Q: What does r²SCAN give for Y4Zn2In5 (space group P2/m)?
A: The elastic constant (C46) is 3.6 GPa.

Task: estimate the r²SCAN result for Ir5In2B4 (space group Cm).
Answer: resistivity times mean free path along worst axis 40.8 ×10⁻¹⁶ Ω m²

Task: estimate the r2SCAN+U result for a (100)-oriented Ca4Mn2O7 surface (space group Cmce, No. 64) (2 O termination above 2 Ca, from the bulk band edges).
Answer: surface ionization energy 3.39 eV

Q: What does r²SCAN give for Pd6PtGe (space group Cmmm, No. 65)?
A: The reflectance (450 nm) is 57 %, the reflectance (550 nm) is 60 %, the reflectance (633 nm) is 64 % and the reflectance (650 nm) is 64 %.

Q: What does HSE06+BSE give for RbLiSnCl6 (space group P312, No. 149) (+1.6% isotropic strain within the (0001) plane)?
A: The binding energy of the lowest direct exciton is 2.052 eV and the energy of the lowest bright exciton is 2.998 eV.

Task: estimate the r²SCAN result for Mg3Sb (space group I4/mmm, No. 139).
Answer: reflectance (450 nm) 59 %, reflectance (550 nm) 63 %, reflectance (633 nm) 62 % and reflectance (650 nm) 61 %

Q: What does r²SCAN give for Rb2KOsO4 (space group I4/mmm)?
A: The field gradient Vzz (Rb) is 2.96 ×10²¹ V/m², the field gradient's asymmetry (Rb) is 0.45, the quadrupole coupling size (Rb) is 9.56 MHz, the highest NQR line (Rb) is 4.94 MHz, the field gradient Vzz (K) is 4.08 ×10²¹ V/m² and the field gradient's asymmetry (K) is 0.37.

Task: estimate the HSE06 result for LaGa2Al4 (space group Cmmm, No. 65).
Answer: lowest optical phonon at the zone centre (negative if imaginary) 79.81 cm⁻¹

Q: What does r²SCAN give for olivine-type Mg2GeSe4 (600 K)?
A: The lattice thermal conductivity (a) is 1.0 W/(m K), the lattice thermal conductivity (b) is 1.4 W/(m K) and the lattice thermal conductivity (c) is 1.9 W/(m K).

Q: What does r²SCAN give for La4O4S3 (space group Amm2)?
A: The vibrational free energy (50 K) is 44 meV/atom, the vibrational free energy (100 K) is 41 meV/atom, the vibrational free energy (200 K) is 27 meV/atom, the vibrational free energy (298 K) is 3 meV/atom, the vibrational free energy (600 K) is -110 meV/atom and the vibrational free energy (1000 K) is -318 meV/atom.

Q: What does r²SCAN give for 12442-type KCa2Fe4As4F2?
A: The quadrupole coupling size (Ca) is 0.559 MHz, the highest NQR line (Ca) is 0.120 MHz, the field gradient Vzz (Fe) is -4.04 ×10²¹ V/m², the field gradient's asymmetry (Fe) is 0.30, the field gradient Vzz (F) is -0.84 ×10²¹ V/m² and the field gradient's asymmetry (F) is 0.81.

Task: estimate the r2SCANh result for ScNb3O6 (space group R-3c, No. 167).
Answer: electronic permittivity 8.86, lowest optical vibration at Γ 86 cm⁻¹ and highest vibration at Γ, with the longitudinal shift 737 cm⁻¹

Task: estimate the HSE06 result for Cs2KGdI6 (space group Fm-3m, No. 225).
Answer: calculated band gap 4.11 eV

Task: estimate the SevenNet-0 (machine-learned potential) result for Ru3Ni (space group Imm2).
Answer: shear modulus (Hill average) 43.32 GPa, Young's modulus (Hill average) 123.3 GPa, Poisson's ratio (Hill average) 0.423, longitudinal speed of sound in a polycrystal 5.346 km/s, transverse speed of sound in a polycrystal 1.954 km/s and elastic Debye temperature 279.2 K

Q: What does r2SCAN+U give for CaCrF4 (space group I4/mcm)?
A: The other spins edge below the valence band top is 4.12 eV and the other spins edge above the conduction band bottom is 0.22 eV.

Task: estimate the r2SCAN+rVV10 result for NbS3-HP (space group P21/m) (remark: without LO-TO splitting).
Answer: highest zone-center phonon frequency 519 cm-1